Formula & Space group & System & Functional & Remark & Result & measured \\
\hline
WMoIrAg & Pmm2 & neutral Mo-on-W antisite defect (Mo$_{\mathrm{W}}$) (next to 6 Ag, 2 Ir and 4 W), 32-atom cell & r²SCAN+D3(BJ)-ATM+SOC & - & density of states within about 0.4 eV of the Fermi level 0.711 states/eV per atom & - \\
MoAl$_{5}$ & R$\bar{3}$c & substitutional Ni impurity at the Al site (Ni$_{\mathrm{Al}}$) (next to 9 Al and 3 Mo), 1 in 40 & DFT-PBEsol & - & density of states within about 0.4 eV of the Fermi level 0.242 states/eV per atom & - \\
EuMg$_{2}$Ag & Cmcm & - & DFT-PBEsol & - & density of states within about 0.4 eV of the Fermi level 1.931 states/eV per atom; spin polarisation near the Fermi level 72.93 %; shear modulus (Hill average) 21.79 GPa; Young's modulus (Hill average) 55.47 GPa; highest zone-centre vibration of the computed cell 225.2 cm⁻¹; largest spin moment on one atom 6.822 μB & - \\
Ru2NiCuAl2 & P4mm & at 20 GPa & DFT-r2SCAN & - & density of states within about 0.4 eV of the Fermi level 0.747 states/eV per atom & - \\
AuCu$_{3}$Sn$_{2}$Bi$_{2}$ & P3m1 & neutral Bi vacancy defect (Vac$_{\mathrm{Bi}}$) (next to 3 Au and 3 Cu), 32-atom cell & DFT-PBEsol & - & density of states within about 0.4 eV of the Fermi level 0.403 states/eV per atom & - \\
Hf$_{4}$Ag$_{3}$PdCu$_{4}$ & Fmm2 & - & DFT-PBEsol & - & density of states within about 0.4 eV of the Fermi level 0.449 states/eV per atom & - \\
Cr3Si-type Mo$_{3}$Si & - & - & DFT (LDA) & - & density of states within about 0.4 eV of the Fermi level 0.478 states/eV per atom & - \\
ZrFeCoSi & P4$_{2}$22 & on the lattice of TiFeCoSi & DFT-r2SCAN & - & density of states within about 0.4 eV of the Fermi level 0.718 states/eV per atom & - \\
V$_{4}$Rh$_{4}$Zn$_{3}$In & I4mm & - & DFT-r2SCAN & - & density of states within about 0.4 eV of the Fermi level 0.772 states/eV per atom; highest zone-centre vibration of the computed cell 322.3 cm⁻¹ & - \\
TiFe$_{6}$Ge$_{4}$Si$_{2}$ & P6/mmm & +3% uniaxial strain along [1-100] & DFT-HSE06 & doubtful: the run may have ended in a false, metastable or unconverged electronic or spin state & density of states within about 0.4 eV of the Fermi level 0.310 states/eV per atom; largest spin moment on one atom 2.695 μB & - \\
BaSrCo$_{4}$P$_{8}$ & P4/mmm & at 12 GPa & DFT-r2SCAN & - & density of states within about 0.4 eV of the Fermi level 0.509 states/eV per atom & - \\
WMo2ReS8 & Cm & - & optB88-vdW & - & density of states within about 0.4 eV of the Fermi level 0.469 states/eV per atom & - \\
PtPd$_{3}$Sb & C2/m & - & DFT-r2SCAN & doubtful: this method may have relaxed the cell to another structure than the given one & density of states within about 0.4 eV of the Fermi level 0.512 states/eV per atom & - \\
AgCuIn4 & Cccm & neutral Ag-on-Cu antisite, 36-atom cell & DFT-HSE06 & - & density of states within about 0.4 eV of the Fermi level 0.306 states/eV per atom & - \\
Zr$_{4}$V$_{2}$C$_{3}$N$_{3}$ & P3m1 & substitutional Co impurity at the vanadium site (Co$_{\mathrm{V}}$) (next to 6 N), 1 in 6 & DFT-PBEsol & - & density of states within about 0.4 eV of the Fermi level 0.343 states/eV per atom; spin polarisation near the Fermi level -2.49 %; largest spin moment on one atom 1.752 μB & - \\
Ta$_{2}$NbMoTe$_{8}$ & Imm2 & substitutional P impurity at the Te site (P$_{\mathrm{Te}}$) (site 4 of 4), 12.5% P & rVV10 & doubtful: the cells may differ in a second way, such as a distortion that only some of them made, so their differences needn't come from the stated change & density of states within about 0.4 eV of the Fermi level 0.615 states/eV per atom & - \\
NiPdB & P4/mbm & 1 + 1 superlattice & r²SCAN+rVV10 & - & density of states within about 0.4 eV of the Fermi level 0.528 states/eV per atom & - \\
Ti$_{3}$WO$_{8}$ & Immm & - & DFT-r2SCAN & - & density of states within about 0.4 eV of the Fermi level 0.391 states/eV per atom; spin polarisation near the Fermi level 56.58 % & - \\
SrTiSn$_{3}$ & P6$_{3}$/mmc & - & optB88-vdW & - & density of states within about 0.4 eV of the Fermi level 0.663 states/eV per atom & - \\
AgCu$_{8}$In$_{3}$ & P3m1 & neutral Cu vacancy defect (Vac$_{\mathrm{Cu}}$) (site 4 of 4), 36-atom cell & HSE03 & - & density of states within about 0.4 eV of the Fermi level 0.274 states/eV per atom & - \\
Ru$_{2}$BC & P$\bar{6}$m2 & 4 + 4 superlattice & DFT-r2SCAN & - & density of states within about 0.4 eV of the Fermi level 0.369 states/eV per atom & - \\
Ti$_{3}$CrCN & Amm2 & spins up-up-down & DFT (LDA) & - & density of states within about 0.4 eV of the Fermi level 0.600 states/eV per atom; spin polarisation near the Fermi level -0.22 %; largest spin moment on one atom 0.247 μB; energy relative to the parallel start -1.053 meV per Cr atom & - \\
Zr2Sn & Pnma & neutral Zr interstitial, 24-atom cell & DFT-HSE06 & - & density of states within about 0.4 eV of the Fermi level 0.581 states/eV per atom & - \\
Mn$_{2}$N & P$\bar{3}$1m & - & DFT-r2SCAN & - & density of states within about 0.4 eV of the Fermi level 0.487 states/eV per atom; spin polarisation near the Fermi level -1.79 %; largest spin moment on one atom 2.507 μB & Mn2N (orthorhombic, Pbcn): ordered moment 1.6 μB (for Mn, 120 K) \\
Mo3B2 & P4/mbm & Ge substituting for Mo (6-fold site), 16.7% Ge & r²SCAN-L & - & density of states within about 0.4 eV of the Fermi level 0.493 states/eV per atom & - \\
In8BiSb & P-3m1 & 1 + 1 superlattice & DFT-PBEsol & doubtful: differences from other cells or methods may come from unequal k-meshes, smearings or other settings & density of states within about 0.4 eV of the Fermi level 0.477 states/eV per atom & - \\
YAl2 & I41/amd & - & PBEsol+SOC & - & density of states within about 0.4 eV of the Fermi level 0.535 states/eV per atom & - \\
In$_{7}$AsSb$_{6}$ & R3m & - & r²SCAN+D3(BJ) & - & density of states within about 0.4 eV of the Fermi level 0.060 states/eV per atom & - \\
V$_{2}$Al & I4/mmm & neutral vanadium vacancy defect (Va$_{\mathrm{V}}$), 27-atom cell & DFT-PBEsol & - & density of states within about 0.4 eV of the Fermi level 0.987 states/eV per atom & - \\
LaNi$_{2}$GeN & C2/c & - & DFT-PBEsol & - & density of states within about 0.4 eV of the Fermi level 0.653 states/eV per atom & - \\
InCr$_{4}$NiSe$_{8}$ & I$\bar{4}$m2 & substitutional As impurity at the Se site (As$_{\mathrm{Se}}$) (next to 3 Cr and 1 Ni), 1 in 16 & DFT-r2SCAN & doubtful: the cell isn't fully relaxed & density of states within about 0.4 eV of the Fermi level 0.233 states/eV per atom; spin polarisation near the Fermi level -27.56 %; net spin moment of the cell 26.96 μB; largest spin moment on one atom 3.099 μB & - \\
TiWMoAl9 & Fmm2 & Zn substituting for Al (next to 8 Al, 1 Mo, 1 Ti and 2 W), 1 in 27 & rev-vdW-DF2 & - & density of states within about 0.4 eV of the Fermi level 0.320 states/eV per atom & - \\